Computed values

Compound	Space group	System	Theory	Remark	Result
Zr2MnSi2	C2/m	-	DFT (r2SCAN)	-	DOS(EF) 0.39 per eV per atom
La3GaO6	Cmc21	-	hybrid DFT (HSE06)	-	net spin moment 0.00 μ_B/atom
BaCaGe2	Pnma	-	DFT (r2SCAN)	-	average Bader charge of Ba 1.18 e; average Bader charge of Ca 1.29 e; average Bader charge of Ge -1.23 e
Ba8Rh3RuO16	I4/mmm	-	DFT (r2SCAN)	-	plasma energy ħω_p 1.73 eV; √⟨v_F²⟩ 2.57 ×10⁵ m/s; product of resistivity and mean free path 48.8 ×10⁻¹⁶ Ω m²; lowest plasma frequency ωp 0.25 eV; ħω_p (max) 2.12 eV; resistivity–mean free path product along the best axis 33.1 ×10⁻¹⁶ Ω m²
Cs2ZnI4	Pnma	-	hybrid DFT (HSE06)	-	calculated VBM–CBM gap 4.37 eV
Ba3Ga2As4	C2/m	-	r2SCAN+rVV10	-	nearest-neighbour bond length d(Ga–As) 2.40 angstrom; nearest-neighbour bond length d(Ba–As) 3.18 angstrom
Ir3Pt (11-20) surface	R-3m	film 6.8 angstroms in thickness	DFT (r2SCAN)	-	calculated VBM–CBM gap 0.00 eV
CsC6	P63/mmc	-	DFT (r2SCAN)	-	optical dielectric constant (real part, 633 nm) -2.5; imaginary part of the dielectric function at 633 nm 0.56
ordered Ba0.5Sr0.5O	R-3m	hole transport	HSE06 + spin-orbit coupling	-	maximum S²σ/τ at room temperature 49 ×10¹⁰ W/(m K² s); maximum S²σ/τ at 600 K 96 ×10¹⁰ W/(m K² s); maximum S²σ/τ at 900 K 110 ×10¹⁰ W/(m K² s)
Rh4CuAl3	Pmmm	-	DFT (r2SCAN)	metallic, and in good metals electrons carry most of the heat	bulk-to-shear modulus ratio 2.10; longitudinal acoustic velocity 6.29 km s⁻¹; transverse sound velocity 3.39 km s⁻¹; average elastic wave velocity vm 3.79 km s⁻¹; Debye temperature 479 K; minimum lattice thermal conductivity 1.3 W m-1 K-1
KRaUO4	I4mm	-	hybrid DFT (HSE06)	-	calculated Eg (direct) 3.72 eV
NaAlSi	P4/nmm	-	r2SCAN + spin-orbit coupling	The undoped crystal's own electrons and holes change the coefficient by 10 μV/K or more up to 10²¹ per cm³ at 300 K, up to 10²¹ at 600 K and up to 10²¹ at 900 K, and the second set's often at heavier doping and lower temperature too. Those values hang on the overlap, and on giving electrons and holes the same relaxation time. r2SCAN can close a real gap. HSE06 gives these bands no gap	intrinsic electrical conductivity in the a direction divided by the relaxation time at room temperature 77 ×10¹⁸ per Ω m s; intrinsic electrical conductivity in the a direction divided by the relaxation time at 600 K 83 ×10¹⁸ per Ω m s; intrinsic electrical conductivity in the a direction divided by the relaxation time at 900 K 91 ×10¹⁸ per Ω m s; c-axis electrical conductivity per relaxation time σ/τ of the undoped material at room temperature 2.2 ×10¹⁸ per Ω m s; c-axis electrical conductivity per relaxation time σ/τ of the undoped material at 600 K 1.7 ×10¹⁸ per Ω m s; c-axis electrical conductivity per relaxation time σ/τ of the undoped material at 900 K 1.7 ×10¹⁸ per Ω m s
Na2MgPuCl8	P2/m	-	hybrid DFT (HSE06)	-	calculated Eg (direct) 2.07 eV
ScSeS	P21	-	DFT (r2SCAN)	-	formation energy from the elements -1.65 eV/atom
amorphous La–Si–O (18.2 at.% La, 18.2 at.% Si and 63.6 at.% O)	-	Cl_{i}	hybrid DFT (HSE06)	this method missed its lab check; a learned potential made the glass	standard deviation over sites of the vertical charge transition level above the VBM, charge +1 to 0 0.41 eV; standard deviation over sites of the vertical charge transition level above the VBM, charge 0 to -1 0.27 eV
zinc-blende AlSb	-	temperature: 600, bands: hse06, carriers: electrons, doping: 19	phonons at Γ and the response to a field (r2SCAN)	-	static relative permittivity supplied to AMSET 11.5; effective phonon energy for polar optical scattering 41 meV